Simulation summary

AlGa4Mg2Sr (space group #166) by r2SCAN → volume-specific absorption cross-section σ_abs/V of a small sphere in H₂O (400–700 nm) 8.4 μm²/μm³, volume-specific absorption cross-section σ_abs/V of a small sphere in H₂O (700–1350 nm) 2.1 μm²/μm³
AlGaCa (space group #129) by r2SCAN → volume-specific absorption cross-section σ_abs/V of a small sphere in H₂O (400–700 nm) 9.9 μm²/μm³, volume-specific absorption cross-section σ_abs/V of a small sphere in H₂O (700–1350 nm) 4.0 μm²/μm³